Calculated properties

| compound | space group | theory | min. P–1NN distance [Å] | d_max from P to its first coordination shell [Å] |
|---|---|---|---|---|
| InGaBAlP₄ | Pm | DFT-HSE06 | 2.008 | 2.522 |